DFT results

monoclinic Au2AgCuO4 [P2_1/m, #11] was studied in PBEsol+DMFT, where its coefficient of the T-linear term in the electronic heat capacity equals 6.208 mJ/(mol K²).
tetragonal GaAl5Co2Ti4 [I4/mmm, #139] was studied in PBEsol+DMFT, where its coefficient of the T-linear term in the electronic heat capacity equals 32.35 mJ/(mol K²).
Within r2SCAN+rVV10, Ta20.9Si9O70.1 glass (remark: a learned potential made the glass) is found to have a lattice vibrational entropy at 300 K of 2.24 k_B per atom and an energy of zero-point motion of 80.8 meV/atom.
A (100)-cut slab of NiCaPN (slab thickness of about 7 Å, indexed in the ordered cell, Ca atoms nearest the surface replaced with Pb) was studied in PBEsol+DMFT, where its coefficient of the T-linear term in the electronic heat capacity equals 3.792 mJ/(mol K²).
Within PBEsol+DMFT, VTaS4 [P2/c] is found to have a coefficient of the T-linear term in the electronic heat capacity of 12.594 mJ/(mol K²).
Within PBEsol+DMFT, tetragonal CdCoNd2Mg [P4/mmm, #123] is found to have a coefficient of the T-linear term in the electronic heat capacity of 9.195 mJ/(mol K²).
tetragonal ZnIrNiHf [I-4m2, #119] was studied in r²SCAN, where its distance to the convex hull equals 48 meV/atom, its cohesive energy per atom equals 5.52 eV/atom, its electronic density of states at the Fermi level N(E_F) equals 0.29 per eV per atom, its band-structure Sommerfeld coefficient γ_band equals 2.76 mJ/(mol K²), its volumetric mass density equals 14.06 g cm⁻³ and its E_form (SOC) equals -0.616 eV/atom.
Within r2SCAN+rVV10, tetragonal BeHg4Se5 [I-4, #82] is found to have a C_V at 50 K of 116 J/(mol K), a C_V at 100 K of 179 J/(mol K), a C_V at 200 K of 221 J/(mol K), a C_V at 298 K of 235 J/(mol K), a C_V at 600 K of 245 J/(mol K) and a C_V at 1000 K of 248 J/(mol K).
CaS2O7 [P-1] was studied in r²SCAN, where its C_V at 50 K equals 41 J/(mol K), its C_V at 100 K equals 77 J/(mol K), its C_V at 200 K equals 127 J/(mol K), its C_V at 298 K equals 159 J/(mol K), its C_V at 600 K equals 211 J/(mol K) and its C_V at 1000 K equals 233 J/(mol K).
Within r2SCAN+rVV10, orthorhombic ZnCaSrSbAs [Cmc2_1, #36] is found to have a C_V at 50 K of 48.0 J/(mol K), a C_V at 100 K of 91.5 J/(mol K), a C_V at 200 K of 114.5 J/(mol K), a C_V at 298 K of 120.0 J/(mol K), a C_V at 600 K of 123.5 J/(mol K) and a C_V at 1000 K of 124.5 J/(mol K).
CaCuAs [P63/mmc] was studied in PET-OMAD-S (machine-learned potential), where its frequency of the lowest Γ-point optical mode (negative values denote imaginary frequencies) equals 78.32 1/cm, its mean linear thermal expansivity at 300 K equals 13.04 ppm/°C, its Gruneisen gamma at 300 K equals 1.198, its isobaric heat capacity at 300 K equals 72.12 J/(mol K) and its entropy at 298.15 K equals 104.43 J/(mol K).
triclinic AgRhP2O8 [P-1, #2] was studied in r²SCAN, where its C_V at 50 K equals 31 J/(mol K), its C_V at 100 K equals 80 J/(mol K), its C_V at 200 K equals 155 J/(mol K), its C_V at 298 K equals 200 J/(mol K), its C_V at 600 K equals 263 J/(mol K) and its C_V at 1000 K equals 284 J/(mol K).
Within r²SCAN, tetragonal Ga2Co4Fe2C [I4/mmm, #139] is found to have a distance to the convex hull of 141 meV/atom, a cohesive energy per atom of 4.70 eV/atom, an electronic density of states at the Fermi level N(E_F) of 0.32 per eV per atom, a band-structure Sommerfeld coefficient γ_band of 6.66 mJ/(mol K²) and a volumetric mass density of 8.37 g cm⁻³.
orthorhombic GaPtLa [Pnma, #62] was studied in r²SCAN, where its entropy of lattice vibrations at 50 K equals 22.2 J/(mol K), its entropy of lattice vibrations at 100 K equals 57.3 J/(mol K), its entropy of lattice vibrations at 200 K equals 103.5 J/(mol K), its entropy of lattice vibrations at 298 K equals 132.3 J/(mol K), its entropy of lattice vibrations at 600 K equals 183.9 J/(mol K) and its entropy of lattice vibrations at 1000 K equals 222.0 J/(mol K).
Within r²SCAN, monoclinic GaInSc2N4 [P2/m, #10] is found to have a frequency of the lowest Γ-point optical mode (negative values denote imaginary frequencies) of 78.94 1/cm, a mean linear thermal expansivity at 300 K of 10.61 ppm/°C, a Gruneisen gamma at 300 K of 2.294, an isobaric heat capacity at 300 K of 161.12 J/(mol K) and an entropy at 298.15 K of 155.52 J/(mol K).
cubic CuY8Se7 [Fm-3m, #225] was studied in r²SCAN, where its distance to the convex hull equals 4 meV/atom, its cohesive energy per atom equals 5.23 eV/atom, its electronic density of states at the Fermi level N(E_F) equals 0.55 per eV per atom, its band-structure Sommerfeld coefficient γ_band equals 20.8 mJ/(mol K²) and its volumetric mass density equals 5.73 g cm⁻³.
monoclinic Pt7Co5 [Cm, #8] was studied in PBEsol+DMFT at 600 K with a fixed double counting, where its magnetic-ion contribution to the states at the poorer edge of the DMFT gap (0 if there is no gap or a wide band sets it) equals 0.00 % and its electronic heat capacity coefficient by DMFT equals 241 mJ/(mol K²).
orthorhombic Ga5As3Se3 [Pmm2, #25] was studied in r2SCAN+rVV10, where its entropy of lattice vibrations at 50 K equals 48 J/(mol K), its entropy of lattice vibrations at 100 K equals 134 J/(mol K), its entropy of lattice vibrations at 200 K equals 277 J/(mol K), its entropy of lattice vibrations at 298 K equals 376 J/(mol K), its entropy of lattice vibrations at 600 K equals 561 J/(mol K) and its entropy of lattice vibrations at 1000 K equals 700 J/(mol K).
hexagonal FeHfGe [P-62m, #189] was studied in r²SCAN, where its C_V at 50 K equals 18.6 J/(mol K), its C_V at 100 K equals 45.3 J/(mol K), its C_V at 200 K equals 64.8 J/(mol K), its C_V at 298 K equals 69.9 J/(mol K), its C_V at 600 K equals 73.5 J/(mol K) and its C_V at 1000 K equals 74.4 J/(mol K).
Within r²SCAN, rhombohedral InRu4Ti3 [R-3m, #166] is found to have a distance to the convex hull of 9 meV/atom, a cohesive energy per atom of 5.86 eV/atom, an electronic density of states at the Fermi level N(E_F) of 0.61 per eV per atom, a band-structure Sommerfeld coefficient γ_band of 11.52 mJ/(mol K²) and a volumetric mass density of 9.24 g cm⁻³.
Within PET-OMAD-S (machine-learned potential), cubic AuAgY2 [Fm-3m, #225] is found to have a mean linear thermal expansivity at 300 K of 15.61 ppm/°C, a Gruneisen gamma at 300 K of 2.067, an isobaric heat capacity at 300 K of 100.64 J/(mol K) and an entropy at 298.15 K of 191.96 J/(mol K).
orthorhombic InPtPd4 [Cmmm, #65] was studied in r²SCAN, where its distance to the convex hull equals 23 meV/atom, its cohesive energy per atom equals 4.41 eV/atom, its electronic density of states at the Fermi level N(E_F) equals 0.90 per eV per atom, its band-structure Sommerfeld coefficient γ_band equals 12.78 mJ/(mol K²), its volumetric mass density equals 13 g cm⁻³ and its E_form (SOC) equals -0.320 eV/atom.
Ti3TaN [Pm-3m] was studied in PBEsol+DMFT, where its coefficient of the T-linear term in the electronic heat capacity equals 7.330 mJ/(mol K²).
Within r²SCAN, ThPd2Si2 [I4/mmm] is found to have an entropy of lattice vibrations at 50 K of 20.5 J/(mol K), an entropy of lattice vibrations at 100 K of 61.0 J/(mol K), an entropy of lattice vibrations at 200 K of 125.0 J/(mol K), an entropy of lattice vibrations at 298 K of 169.5 J/(mol K), an entropy of lattice vibrations at 600 K of 253.0 J/(mol K) and an entropy of lattice vibrations at 1000 K of 316.0 J/(mol K).
tetragonal Rh2FeTa [P4/mmm, #123] was studied in PBEsol+DMFT, where its coefficient of the T-linear term in the electronic heat capacity equals 32.856 mJ/(mol K²).
tetragonal lanthanum sulfofluoride (LaSF) [P4/nmm, #129] was studied in r²SCAN, where its frequency of the lowest Γ-point optical mode (negative values denote imaginary frequencies) equals 92.34 1/cm, its mean linear thermal expansivity at 300 K equals 13.09 ppm/°C, its linear thermal expansion coefficient perpendicular to the c axis at 300 K equals 12.23 ppm/°C, its c-axis coefficient of thermal expansion (CTE) at 300 K equals 14.81 ppm/°C, its Gruneisen gamma at 300 K equals 1.963 and its isobaric heat capacity at 300 K equals 70.38 J/(mol K).
Within PBEsol+DMFT, tetragonal Co2CaSi2 (100) [I4/mmm, #139] (5.8-Å-thick slab) is found to have a coefficient of the T-linear term in the electronic heat capacity of 16.865 mJ/(mol K²).
Within r²SCAN, tetragonal Fe2YGe2 [I4/mmm, #139] is found to have an entropy of lattice vibrations at 50 K of 12.5 J/(mol K), an entropy of lattice vibrations at 100 K of 48.0 J/(mol K), an entropy of lattice vibrations at 200 K of 112.5 J/(mol K), an entropy of lattice vibrations at 298 K of 157.5 J/(mol K), an entropy of lattice vibrations at 600 K of 241.5 J/(mol K) and an entropy of lattice vibrations at 1000 K of 304.5 J/(mol K).
monoclinic V3CrP4 [Pm, #6] (-1% equibiaxial strain in (001)) was studied in PBEsol+DMFT, where its coefficient of the T-linear term in the electronic heat capacity equals 13.104 mJ/(mol K²).
orthorhombic Ga3Ni5Ba [Cmcm, #63] was studied in r²SCAN, where its distance to the convex hull equals 64 meV/atom, its cohesive energy per atom equals 4.05 eV/atom, its electronic density of states at the Fermi level N(E_F) equals 0.44 per eV per atom, its band-structure Sommerfeld coefficient γ_band equals 9.27 mJ/(mol K²) and its volumetric mass density equals 7.51 g cm⁻³.
Y2NiPdAs2 [Pmc21] (-0.8% uniaxial strain along [010]) was studied in PBEsol+DMFT, where its coefficient of the T-linear term in the electronic heat capacity equals 4.458 mJ/(mol K²).
Within r2SCAN+U, ahlfeldite (NiSeO3·2H2O) is found to have an entropy of lattice vibrations at 50 K of 10 J/(mol K), an entropy of lattice vibrations at 100 K of 40 J/(mol K), an entropy of lattice vibrations at 200 K of 106 J/(mol K), an entropy of lattice vibrations at 298 K of 161 J/(mol K), an entropy of lattice vibrations at 600 K of 289 J/(mol K) and an entropy of lattice vibrations at 1000 K of 403 J/(mol K). Experimentally, it has a standard entropy of 196.3 J/(mol K) for NiSeO3(H2O)2 (298.15 K, crystalline, derived from solubility product and formation enthalpy, uncertainty 22.3).